FeBaO3 (R3m); r2SCAN+U; cell volume V (hexagonal axes, Z = 12): 790.8 Å³; volume per atom: 13.18 Å³
half-Heusler NiDySb; r2SCAN; cell volume V: 251.2 Å³; number of formula units Z: 4
tetragonal TiPbO3; BEEF-vdW; cell volume V: 71.40 Å³; number of atoms in the cell: 5
Co2GeSi (Pmn21); PBE; cell volume V: 99.31 Å³; number of atoms in the cell: 8
Ca2SiSe5 (Cm); PBEsol; cell volume V (Z = 2): 407.4 Å³
Zn4Te3Se (P-43m); PBEsol; cell volume V: 211.8 Å³; number of formula units Z: 1; volume per atom: 26.47 Å³
BeS (R-3m); PBEsol+D3(BJ); cell volume V (hexagonal axes): 175.4 Å³; number of formula units Z: 6; volume per atom: 14.62 Å³
W3Ta3BaN9 (P31m); r2SCAN; cell volume V (16 atoms): 216.2 Å³
CuKTe (P4/nmm); PET-OMAD-S (machine-learned potential); cell volume V (Z = 2): 157.1 Å³; volume per atom: 26.19 Å³
ZnSnSe2 (I4/mcm); RPBE; cell volume V (Z = 4): 389.8 Å³; volume per atom: 24.36 Å³
Nb2SrBaO7 (Cmc2_1); r2SCAN; cell volume V: 634.5 Å³; number of atoms in the cell: 44
GeSi3O8 (Cmmm); SevenNet-l3i5 (machine-learned potential); cell volume V: 201.4 Å³; number of formula units Z: 2
VLiTe2 (P6_3/mmc); MS-B86bl; cell volume V: 172.1 Å³; number of atoms in the cell: 8; volume per atom: 21.51 Å³
ScHfC2N5 (P2_1/m); r2SCAN+rVV10; cell volume V (Z = 2): 193.0 Å³
Cs4BaSn3Se9 (R3); r2SCAN+rVV10; cell volume V (hexagonal axes): 1842 Å³; number of atoms in the cell: 51
CaC2-type BaO2; MACE-MPA-0 (machine-learned potential); cell volume V (6 atoms): 104.4 Å³; volume per atom: 17.40 Å³
GaNiCo2 (P4/mmm); PET-OMat-S (machine-learned potential); cell volume V: 46.28 Å³; number of atoms in the cell: 4
GaNi2CaSi (I4mm); AM05; cell volume V (Z = 2): 156.4 Å³
AlW3 (Fm-3m); RPBE; cell volume V (Z = 4): 253.3 Å³